Simulation summary

r2SCAN predicts that an excess electron self-trapped as a small polaron in orthorhombic ZnBe₂S₃ (space group Fdd2, no. 43) (remark: no self-trapped carrier was found) has a stabilisation energy of the self-trapped state of 0.00 eV. r2SCAN predicts that an excess electron self-trapped as a small polaron in tetragonal MgCdSi₂As₄ (space group I4̄, no. 82) (remark: no self-trapped carrier was found) has a stabilisation energy of the self-trapped state of 0.00 eV. r2SCAN predicts that a self-trapped electron in GaAlP2 (space group I-42d) (remark: no self-trapped carrier was found) has a stabilisation energy of the self-trapped state of 0.00 eV. r2SCAN gives an excess electron self-trapped as a small polaron in triclinic Pb₂B₂O₅ (space group P1, no. 1) a stabilisation energy of the self-trapped state of 0.18 eV, a trap level below the conduction band edge of 1.09 eV and a strain energy of the distorted lattice of 0.91 eV. r2SCAN predicts that hole self-trapping in CuAu-type CuInS₂ (remark: no self-trapped carrier was found) has a stabilisation energy of the self-trapped state of 0.00 eV. r2SCAN predicts that hole self-trapping in rhombohedral In₃AlO₆ (space group R3̄, no. 148) has a stabilisation energy of the self-trapped state of 0.36 eV, a trap level above the valence band edge of 1.03 eV and a strain energy of the distorted lattice of 0.67 eV. r2SCAN gives hole self-trapping in rhombohedral B₆As (space group R3̄m, no. 166) (remark: no self-trapped carrier was found) a stabilisation energy of the self-trapped state of 0.00 eV.